Simulation summary

At the r2SCAN meta-GGA level, Sr2NiIr3Sb4 (P-4m2) shows a cell volume per atom of 22 A^3/atom.
According to r²SCAN+U+rVV10, Fe2InBr8 (Cm) has an energy above the convex hull of 91 meV atom⁻¹ and a density of 4.24 g/cm3.
According to r²SCAN+D3(BJ), a neutral Se-on-S antisite (site 2 of 2) in Cd5S3Se2 (C2) (30-atom cell, from the pure elements) has a formation enthalpy of 0.2 eV.
At the r2SCAN meta-GGA level, BiZnO3 (R3) shows an rms vibrational amplitude of bismuth in the c direction at 298 K of 0.088 Å, an rms vibrational amplitude of bismuth in a direction perpendicular to c at 298 K of 0.081 Å, an rms vibrational amplitude of zinc in the c direction at 298 K of 0.100 Å, an rms vibrational amplitude of zinc in a direction perpendicular to c at 298 K of 0.092 Å, an rms vibrational amplitude of oxygen in the c direction at 298 K of 0.106 Å and an rms vibrational amplitude of oxygen in a direction perpendicular to c at 298 K of 0.095 Å.
According to HSEsol, ScIr3 (Pm-3m, cubic) (on the lattice of TiIr3) has a wavenumber of the lowest-lying optical phonon at the Brillouin zone centre (negative if imaginary) of 153.2 cm^-1.
According to r²SCAN+rVV10 with HSE06 band edges, Fm-3m Xe(110) on I-42d CdSnAs2(110) has a valence band discontinuity ΔEv (positive if higher in Xe) of -3.29 eV and a conduction band discontinuity ΔEc (positive if higher in Xe) of 3.49 eV.
According to r2SCAN meta-GGA, MnSc3Se6 (R3, rhombohedral) has a mean Bader effective charge QB of Mn of 1.23 e, a mean Bader effective charge QB of Sc of 1.80 e and a mean Bader effective charge QB of Se of -1.11 e.
At the r²SCAN+U level, SrFeRhO6 (P312, trigonal) shows an elastic stiffness constant C11 of 213 GPa, an elastic stiffness constant C12 of 105 GPa, an elastic stiffness constant C13 of 61.1 GPa, an elastic stiffness constant C33 of 113 GPa, an elastic stiffness constant C44 of 39.9 GPa and an elastic stiffness constant C15 of -17.5 GPa.